GaY3N4 [P-43m] / DFT-PBE / cell volume V: 133.0 Å³ / number of formula units Z: 1
tetragonal Na2Zn2SbAs [P-4m2] / MS1 / cell volume V: 134.6 Å³ / number of atoms in the cell: 6
trigonal MgCdS2 [P3m1] / DFT (LDA) / cell volume V: 91.29 Å³ / number of formula units Z: 1
rhombohedral Pt3PdSe8 [R-3m] / r2SCAN+D3(BJ) / cell volume V (hexagonal axes, Z = 3): 805.1 Å³
ideal β-cristobalite GeO2 [Fd-3m] / SevenNet-0 (machine-learned potential) / cell volume V: 510.2 Å³ / number of atoms in the cell: 24 / volume per atom: 21.26 Å³
Nb4CuAl [I422] / DFT-PBEsol / cell volume V: 196.0 Å³ / number of atoms in the cell: 12
monoclinic AgInSe2O8 [C2/m] / DFT-PBEsol / cell volume V (Z = 2): 352.8 Å³
monoclinic Ca8Te3SeF8 [C2/m] / SevenNet-0 (machine-learned potential) / cell volume V (40 atoms): 785.4 Å³